First-principles data

When tetragonal CaWS$_{4}$ (space group I4$_{1}$/a, tetragonal) is calculated with DFT-PBEsol, the unit cell volume (24 atoms) is 560.6 Å³.
We ran r2SCAN+rVV10 on CsCl-type LaAg and found that its cell volume V is 54.48 Å³ and its number of formula units Z is 1.
We ran DFT (r2SCAN) on Sr3Al8 (space group I4/mmm) and found that its volume of the unit cell (22 atoms) is 536.6 Å³.
We ran DFT (r2SCAN) on rhombohedral La$_{2}$Au$_{2}$Zn$_{15}$ (space group R-3m, rhombohedral) and found that its volume of the conventional unit cell (hexagonal axes) is 949.0 Å³ and its number of atoms in the cell is 57.